{"compound": "monoclinic Zr2Ti2Zn", "space_group": "No. 15", "method": "r2SCAN", "Ti quadrupolar coupling constant CQ (absolute value) [MHz]": 11.5, "highest Ti NQR frequency [MHz]": 2.45, "principal EFG component Vzz at the Zn site [×10²¹ V/m²]": -1.84, "electric field gradient asymmetry η at the zinc nucleus": 0.11, "Zn quadrupolar coupling constant CQ (absolute value) [MHz]": 5.43, "highest Zn NQR frequency [MHz]": 1.62}